Calculated properties

r²SCAN+U run on BaNi2Cl6 (space group P21/m) finished: net moment = 0.00 μB/formula unit
r²SCAN+rVV10 run on S₃Br (space group P1̄) finished: net moment per formula unit = 0.00 μB
DFT-r2SCAN run on ScZrSi₄ (space group Amm2) finished: total magnetic moment = 0.00 μB per formula unit
DFT-PBE run on NaMgPd₂ (space group P4/mmm) finished: total magnetic moment = 0.00 μB per formula unit
PBEsol+U run on NiTa2O6 (space group P42/mnm) (remark: other calculations of this phase find no net moment) finished: total magnetic moment = 2.00 μB per formula unit
r²SCAN+rVV10 run on Sr₃La₂Ge₂S₄ (space group R3̄m) finished: net magnetic moment = 0.00 μB per formula unit
DFT-r2SCAN run on K₂UO₄ (space group I4/mmm) finished: magnetic moment per formula unit = 0.00 μB
DFT-r2SCAN run on HfFeCu₂ (space group P1̄) finished: net magnetic moment per formula unit = 0.00 μB
DFT-r2SCAN run on EuCN₂ (space group Pnma) finished: magnetic moment = 7.0 μB per formula unit
DFT-r2SCAN run on Na₂BaMgI₆ (space group P2₁) finished: total spin moment = 0.00 μB/formula unit
DFT-r2SCAN run on MgPd₂Al (space group I4/mmm) finished: total magnetic moment = 0.00 μB per formula unit
DFT-r2SCAN run on Ra₂SiO₄ (space group P3̄m1) finished: magnetic moment = 0.00 μB per formula unit
r²SCAN+rVV10 run on TiCo₂Ni (space group P4/mmm) (remark: doubtful) finished: total magnetic moment per formula unit = 1.80 μB
r²SCAN+rVV10 run on LaZrSi (space group I4/mmm) finished: net magnetic moment per formula unit = 1.52 μB
r²SCAN+rVV10 run on Ca₂Pd₂H₅ (space group P4/mmm) finished: magnetic moment = 0.00 μB per formula unit
DFT-r2SCAN run on La₄CeTh₃N₈ (space group R3̄m) finished: net moment = 0.00 μB per formula unit
r²SCAN+U run on Cu₃GeTa₂NbO₁₁ (space group C2/c) finished: total spin moment = 0.00 μB/formula unit
DFT-r2SCAN run on CsCl-type LuCd finished: total magnetic moment per formula unit = 0.00 μB
r²SCAN+rVV10 run on Ge₃As₂Te₃ (space group Cm) finished: total spin moment per formula unit = 0.00 μB
DFT-r2SCAN run on β-quartz SiO₂ finished: total magnetic moment = 0.00 μB per formula unit
DFT-r2SCAN run on ScTiCu₂ (space group Fm3̄m) finished: total magnetic moment = 0.00 μB/formula unit
SOGGA run on CoPt12Li3 (space group P4/mmm) (remark: another spin order may be lower) finished: magnetic moment = 2.7 μB/formula unit
DFT-r2SCAN run on TaCo₅ (space group Pmmn) (remark: the magnetic order is undecided) finished: net magnetic moment = 6.85 μB per formula unit
PW91 run on EuSe (space group Fm-3m) finished: magnetic moment per formula unit = 6.96 μB